First-principles data

With r2SCAN, we obtain for the random-alloy phase of (CaxBi1−x)2Ru2O7 (x = 0.25) (space group Fd-3m) an average nearest-neighbor distance d(Ca–O) of 2.49 Å and an average nearest-neighbor distance d(Bi–O) of 2.48 Å. With r2SCAN, we obtain for the random-alloy phase of GaP1−xAsx (x = 0.509) (space group F-43m) an average nearest-neighbor distance d(Ga–P) of 2.37 Å and an average nearest-neighbor distance d(Ga–As) of 2.44 Å.